With HSE06+D3, we obtain for mercuric bromide (HgBr₂) (P4₂/nmc) a unit cell volume (Z = 2) of 192.0 Å³.